Calculated properties

According to r2SCAN+rVV10, Cs3ScPu2Te6 [C2/m] has a cell volume (Z = 2) of 937.7 Å³. At the DFT-r2SCAN level, hafnium zirconium molybdenum nitride (HfZr2MoN4) [Pmm2] shows a unit-cell volume (Z = 1) of 91.91 Å³.